At the GGA-PBEsol level, Ge$_3$Si in P-4m2 shows a cell volume (4 atoms) of 87.96 Å³.
At the r²SCAN level, GaAlPSb in P3m1 shows a cell volume of 98.98 Å³, a number of formula units Z of 1 and a volume per atom of 24.75 Å³.
At the r²SCAN level, ZnAl$_2$Se$_4$ in I-4 shows a cell volume of 338.4 Å³, a number of formula units Z of 2 and a volume per atom of 24.17 Å³.
According to SevenNet-l3i5 (machine-learned potential), PdGa$_2$F$_6$ in Fm-3m has a cell volume of 495.4 Å³ and a number of atoms in the cell of 36.
At the r²SCAN level, Li$_2$OsTaO$_6$ in R3 shows a cell volume (hexagonal axes) of 307.2 Å³ and a number of formula units Z of 3.
According to r²SCAN, Cu2ZrO5 in P21/c has a cell volume of 359.4 Å³, a number of atoms in the cell of 32 and a volume per atom of 11.23 Å³.
At the GGA-PBEsol level, LaYSc$_2$Pt$_4$ in P4/mmm shows a cell volume of 156.9 Å³, a number of formula units Z of 1 and a volume per atom of 19.61 Å³.
According to AM05, HfTi2GaB in P4/mmm has a cell volume of 79.77 Å³, a number of atoms in the cell of 5 and a volume per atom of 15.95 Å³.
At the vdW-DF level, Ta2MoCN2 in Pm, No. 6 shows a cell volume (6 atoms) of 71.00 Å³.
At the PET-MAD-S 1.6 (machine-learned potential) level, Mg3PdGa3Sn2 in P-62m shows a cell volume (9 atoms) of 182.0 Å³.
According to GGA-PBEsol, Lu$_2$InGaO$_6$ in P-3m1 has a cell volume of 134.2 Å³ and a number of formula units Z of 1.
At the HSE06+D3(BJ) level, O in P4$_1$2$_1$2 shows a cell volume of 154.0 Å³ and a number of atoms in the cell of 8.
At the SevenNet-0 (machine-learned potential) level, CaZn3F8 in Pm-3m shows a cell volume (12 atoms) of 138.8 Å³ and a volume per atom of 11.57 Å³.
According to r²SCAN, Ca$_2$TaSi$_6$N$_{11}$ in P4bm has a cell volume of 456.8 Å³ and a number of formula units Z of 2.
According to r²SCAN, Mg2Sc2Pd3Pt9 in I4/mmm has a cell volume (32 atoms) of 494.4 Å³.
At the r²SCAN level, NiMnS2 in I-42d shows a cell volume of 296.3 Å³ and a number of formula units Z of 4.
At the GGA-PBE level, IrNiCuAl3 in P4mm shows a cell volume of 78.34 Å³, a number of formula units Z of 1 and a volume per atom of 13.06 Å³.
At the r²SCAN level, Zr$_3$Ti$_3$Au$_2$ in Pmm2 shows a cell volume of 150.5 Å³ and a number of atoms in the cell of 8.
According to r²SCAN, VCoRuPt in Pmmm has a cell volume (4 atoms) of 53.28 Å³.
According to r²SCAN, Ta2V3Ni in R-3m has a cell volume (hexagonal axes, 18 atoms) of 258.3 Å³.
At the r²SCAN level, CeScSi-type GdTiGe shows a cell volume of 258.0 Å³ and a number of atoms in the cell of 12.
According to optB88-vdW, WRu$_5$ in P-62m has a cell volume of 85.66 Å³ and a number of formula units Z of 1.
At the MACE-MPA-0 (machine-learned potential) level, Ca$_2$RuO$_4$ in Cmce shows a cell volume of 356.3 Å³, a number of atoms in the cell of 28 and a volume per atom of 12.73 Å³.
At the MACE-MPA-0 (machine-learned potential) level, TaAu$_2$ in I4/mmm shows a cell volume of 104.4 Å³ and a number of formula units Z of 2.